When ZrCuGa2 (P4/mmm, #123) is calculated with DFT (r2SCAN), the second-order elastic constant C11 is 194 GPa, the second-order elastic constant C12 is 86.9 GPa, the second-order elastic constant C13 is 79.6 GPa, the second-order elastic constant C33 is 217 GPa, the second-order elastic constant C44 is 84.9 GPa and the second-order elastic constant C66 is 74.9 GPa.
We ran DFT (r2SCAN) on Sc5Pd4Cu (P4/mmm) and found that its second-order elastic constant C11 is 160 GPa, its second-order elastic constant C12 is 92.7 GPa, its second-order elastic constant C13 is 95.3 GPa, its second-order elastic constant C33 is 156 GPa, its second-order elastic constant C44 is 45.0 GPa and its second-order elastic constant C66 is 47.1 GPa.
When PbC2O4 (P-1) is calculated with r2SCAN+rVV10, the second-order elastic constant C45 is -0.7 GPa, the second-order elastic constant C46 is -4.4 GPa and the second-order elastic constant C56 is -7.8 GPa.
We ran DFT (r2SCAN) on CdIrF6 (R-3) and found that its second-order elastic constant C15 is -3.9 GPa.
When Bi2CuFeO6 (R3, #146) is calculated with r2SCAN+U and HSE06, the second-order elastic constant C15 is 1.5 GPa.
We ran r2SCAN+rVV10 on ScTe5 (Cmcm, #63) and found that its second-order elastic constant C11 is 75.2 GPa, its second-order elastic constant C12 is 5.5 GPa, its second-order elastic constant C13 is 20.0 GPa, its second-order elastic constant C22 is 30.8 GPa, its second-order elastic constant C23 is 5.7 GPa and its second-order elastic constant C33 is 67.0 GPa.
When Gd7YO12 (I2_12_12_1, #24) is calculated with DFT (r2SCAN), the second-order elastic constant C44 is 67.4 GPa, the second-order elastic constant C55 is 67.5 GPa and the second-order elastic constant C66 is 67.9 GPa.
We ran r2SCAN+rVV10 on Ba6Ag2Zn (Fmmm, #69) and found that its second-order elastic constant C11 is 32.1 GPa, its second-order elastic constant C12 is 8.8 GPa, its second-order elastic constant C13 is 11.8 GPa, its second-order elastic constant C22 is 27.7 GPa, its second-order elastic constant C23 is 8.7 GPa and its second-order elastic constant C33 is 31.8 GPa.